Q: What does DFT (LDA) give for MgSnBr6 (R-3, no. 148) (biaxially strained by -1.5% in the (0001) plane)?
A: The strain energy E_s is 2.264 meV/atom and the mean biaxial stress (tension positive) is -0.867 GPa.